{"compound": "Y2PdMn3Ga4", "space_group": "P-4m2", "method": "LDA", "remark": "another spin order may be lower", "total magnetization [μB per formula unit]": 9.17}
{"compound": "CoAu₂SnIn intermetallic", "space_group": "P3m1", "method": "vdW-DF", "remark": "another spin order may be lower", "magnetic moment [μB per formula unit]": 0.88}
{"compound": "Ni3Mn9O16", "space_group": "P1", "method": "r2SCAN+U", "magnetic moment [μB/formula unit]": 31.00}
{"compound": "titanium vanadium zinc antimonide (Ti₂V₃ZnSb₃)", "space_group": "P6₃/mcm", "method": "PBE", "total magnetic moment [μB/formula unit]": 0.00}
{"compound": "Sc₅CoNi₄ intermetallic", "space_group": "P4/mmm", "method": "HISS", "remark": "other calculations of this phase find no net moment", "magnetic moment [μB/formula unit]": 2.74}
{"compound": "PrScGe", "space_group": "I4/mmm", "method": "r2SCAN", "remark": "4f moments left out", "total spin moment per formula unit [μB]": 1.00}
{"compound": "VMoS₂Se₂", "space_group": "P3m1", "method": "PBE", "remark": "another spin order may be lower", "total magnetic moment per formula unit [μB]": 0.77}
{"compound": "BaSr₂Zn₂Ga₂ intermetallic", "space_group": "R3̄m", "method": "r2SCAN+rVV10", "total magnetic moment [μB per formula unit]": 0.68}
{"compound": "Os₂FeSn intermetallic", "space_group": "Fm3̄m", "method": "LDA", "total magnetic moment [μB/formula unit]": 3.42}
{"compound": "barium cobalt fluoride (BaCo₂F₆)", "space_group": "P3̄1m", "method": "WC", "magnetic moment [μB per formula unit]": 6.00}
{"compound": "marcasite lithium superoxide", "space_group": "Pnnm", "method": "r2SCAN", "total spin moment [μB/formula unit]": 0.00}
{"compound": "TiRhCoTl", "space_group": "F-43m", "method": "WC", "remark": "another spin order may be lower", "net magnetic moment [μB per formula unit]": 1.01}
{"compound": "cesium cobalt oxide (CsCoO₂)", "space_group": "P2₁/c", "method": "r2SCAN+U+rVV10", "net moment per formula unit [μB]": 0.00}
{"compound": "TlMg5Cd2InTe8", "space_group": "P21/m", "method": "r2SCAN", "net magnetic moment [μB/formula unit]": 0.00}
{"compound": "URu6P4", "space_group": "P-6m2", "method": "r2SCAN", "total spin moment [μB per formula unit]": 1.88}
{"compound": "manganese zinc arsenide (MnZn₂As₂)", "space_group": "I4̄2m", "method": "r2SCAN+rVV10", "magnetic moment [μB per formula unit]": 0.00}
{"compound": "FeGe2", "space_group": "I4/mcm", "method": "r2SCAN", "magnetic moment [μB per formula unit]": 0.00}
{"compound": "NiCu intermetallic", "space_group": "Pm3̄m", "method": "OFR2", "magnetic moment [μB/formula unit]": 0.18}
{"compound": "Nb₂SeS₂", "space_group": "C222₁", "method": "optB88-vdW", "net moment per formula unit [μB]": 0.00}
{"compound": "TaWCrN3", "space_group": "P3m1", "method": "LDA", "remark": "doubtful: the result may owe much to the strain of another method's geometry; another spin order may be lower", "magnetic moment per formula unit [μB]": 1.61}
{"compound": "TiWCo₃Al₃ intermetallic", "space_group": "P4̄m2", "method": "PBEsol", "remark": "another spin order may be lower", "net moment m per formula unit [μ_B]": 2.09}
{"compound": "PbO (lead(II) oxide)", "space_group": "P4/nmm", "method": "rev-vdW-DF2", "total spin moment [μB/formula unit]": 0.00}
{"compound": "ThCr2Si2-type SmCo₂P₂", "method": "BEEF-vdW", "magnetic moment [μB/formula unit]": 7.14}
{"compound": "OF₂ (oxygen difluoride)", "space_group": "Aea2", "method": "r2SCAN+rVV10", "net moment m per formula unit [μ_B]": 0.00}
{"compound": "Pt₃Tl₂Pb intermetallic", "space_group": "P6/mmm", "method": "r2SCAN+rVV10", "total magnetic moment [μB per formula unit]": 0.00}
{"compound": "V3CP", "space_group": "Cmcm", "method": "r2SCAN", "total spin moment per formula unit [μB]": 0.00}
{"compound": "Ba₂MnSeO₆", "space_group": "R3̄m", "method": "PBE+U", "magnetic moment [μB per formula unit]": 0.00}
{"compound": "Fe2MnGe", "space_group": "P21/m", "method": "r2SCAN", "net moment per formula unit [μB]": 8.58}
{"compound": "barium calcium ruthenium oxide (BaCaRu₂O₆)", "space_group": "Fm3̄m", "method": "HSE06", "remark": "another spin order may be lower", "magnetic moment per formula unit [μB]": 4.34}
{"compound": "NbV2Re6N6", "space_group": "P63/mmc", "method": "r2SCAN", "total magnetization [μB per formula unit]": 0.00}
{"compound": "CsMg4SbTe3", "space_group": "P-3m1", "method": "optB86b-vdW", "total spin moment per formula unit [μB]": 0.00}
{"compound": "beryllium aluminum oxide (Be₂Al₂O₅)", "space_group": "C222₁", "method": "HSE06", "net moment per formula unit [μB]": 0.00}